Calculated properties

Task: estimate the r²SCAN with spin-orbit coupling result for PdSbSe (space group P213) (element: Sb).
Answer: Vzz(Sb) 26.10 10²¹ V/m², antimony quadrupole asymmetry parameter 0.00, nuclear quadrupole coupling constant (NQCC) of ¹²¹Sb 342.7 MHz and highest zero-field quadrupole resonance frequency of antimony-121 102.8 MHz